FeTiN2 (#62) by DFT-r2SCAN -> density 5.03 g/cm³, energy above competing phases 53 meV/atom, cohesive energy 5.74 eV/atom, states at Fermi level 0.10 per eV per atom
TaVSi4 (#123), 1:1 superlattice by DFT-r2SCAN -> density 7.022 g/cm³, mean distance to the nearest neighbour 2.555 Å, lattice constant a 3.196 Å, lattice constant c 7.968 Å, mean distance from V to its 10 nearest neighbours 2.576 Å, mean distance from Ta to its 10 nearest neighbours 2.687 Å
SnC2 (#164), nonmagnetic calculation by DFT-r2SCAN -> density 3.80 g/cm³, cohesive energy 6.02 eV/atom, states at Fermi level 0.114 per eV per atom
amorphous Ti56Ba25Nb14Ga5 oxide by r2SCAN+rVV10 (remark: a learned potential made the glass) -> density 4.544 g/cm³, Young's modulus 83.586 GPa, mean coordination of the cations 6.220, mean bond length 2.244 Å, formation energy -3.262 eV/atom
a-Te0.5Si0.22Ge0.15Se0.13 by r2SCAN+rVV10 (remark: a learned potential made the glass) -> density 4.472 g/cm³, Young's modulus 17.9 GPa, mean coordination 2.72, mean bond length 2.536 Å, formation energy -0.0449 eV/atom
Ti7Mn8Ga (#99) by DFT-r2SCAN -> density 6.24 g/cm³, cohesive energy 4.01 eV/atom, states at Fermi level 0.69 per eV per atom
YTa3N6 (#62) by DFT (LDA) -> density 10.11 g/cm³, energy above competing phases 60 meV/atom
Ag2Bi2SeS3 (#44) by DFT-r2SCAN -> density 7.22 g/cm³
Ta0.53Si0.26Y0.15W0.06 amorphous alloy by DFT-r2SCAN (remark: a learned potential made the glass) -> density 11.19 g/cm³, mean coordination 11.9, mean bond length 2.987 Å, formation energy -0.167 eV/atom
MoO3 (P-1) by DFT-r2SCAN -> density 4.47 g/cm³, energy above competing phases -33 meV/atom, cohesive energy 5.61 eV/atom [expt.: MoO3 (Pnma): density = 4.7 g/cm³ (298 K); MoO3 (orthorhombic, Pnma): cohesive energy = 2136 kJ/mol (atomization energy at 0 K)]
ordered Mg0.75Zn0.25S (#215) by DFT-r2SCAN -> density 2.536 g/cm³, mean distance to the nearest neighbour 2.391 Å, lattice constant a 5.588 Å, mean distance from the Mg site to its 4 nearest neighbours 2.440 Å
Sr20TiO21 (#147) by DFT-r2SCAN -> density 5.03 g/cm³, energy above competing phases 52 meV/atom, cohesive energy 5.31 eV/atom